crystal & symmetry & system & theory & Sommerfeld constant [mJ/(mol K²)] \\
\hline
AgCuNiSn & Pmmm & keeping the AgCuPdSn lattice & PBEsol+DMFT & 6.324 \\